DFT results

1. cubic Ca4PtGa12 (space group Im-3m): a learned potential, quasi-harmonic to first order, at constant pressure, on a structure that the potential relaxed and DFT didn't constant-pressure heat capacity at 300 K from a machine-learning potential 422 J/(mol K)
2. tetragonal BN (space group P42/mnm): a learned potential, quasi-harmonic to first order, at constant pressure, on a structure that the potential relaxed and DFT didn't constant-pressure heat capacity at 300 K from a machine-learning potential 18.8 J/(mol K) [experimental value: BN (phase not stated): heat capacity 19.9 J/(mol K)]